First-principles data

Within rVV10, Mo₃S₄Se₄Ti in #156 is found to have a unit cell volume of 242.6 Å³ and a number of formula units Z of 1.

Within DFT-r2SCAN, B₂Ti₂W in #127 is found to have a cell volume (Z = 2) of 114.8 Å³.

Heusler InNi₂Sc was studied in TPSS, where its cell volume V (16 atoms) equals 240.4 Å³.

Within SevenNet-l3i5 (machine-learned potential), Heusler MnRu2Si in Fm-3m (remark: not the ground state) is found to have a unit cell volume (Z = 4) of 207.8 Å³ and a volume per atom of 12.99 Å³.

As₃OsPSi₄ in #1 was studied in DFT-r2SCAN, where its unit-cell volume (9 atoms) equals 164.9 Å³.

Ba₂FeMnO₆ in #123 was studied in DFT-PBEsol, where its unit cell volume equals 119.6 Å³, its number of formula units Z equals 1 and its volume per atom equals 11.96 Å³.

Within DFT-r2SCAN, PbMn2F6 in P-31m is found to have a unit cell volume (Z = 1) of 139.0 Å³.

Within rev-vdW-DF2, La2CF2 in R-3m is found to have a unit cell volume (hexagonal axes) of 280.0 Å³ and a number of formula units Z of 3.

Within DFT-r2SCAN, InMgNb₃Zn in #139 is found to have a volume of the unit cell of 429.2 Å³ and a number of formula units Z of 4.

Within DFT-HSE06, Cr₂Zn in #139 (remark: not the ground state; doubtful) is found to have a conventional cell volume (Z = 2) of 73.50 Å³ and a volume per atom of 12.25 Å³.

B2 RuV was studied in DFT-HSE06, where its cell volume V equals 26.20 Å³ and its number of formula units Z equals 1.

Within DFT-r2SCAN, AlLaMg₁₄ in #187 is found to have a cell volume (16 atoms) of 377.3 Å³.

Sc2AlGaN4 in Pmmm was studied in DFT-r2SCAN, where its cell volume (8 atoms) equals 82.55 Å³.

ScHfBi in P4/nmm was studied in revTPSS, where its cell volume V equals 141.2 Å³ and its number of formula units Z equals 2.

Within rVV10, C₄H₄GaI₃N₂ in #2 is found to have a unit cell volume of 536.0 Å³ and a number of atoms in the cell of 28.

Within DFT-r2SCAN, AgS₄Sr₂Y in #65 is found to have a volume of the unit cell (16 atoms) of 397.8 Å³.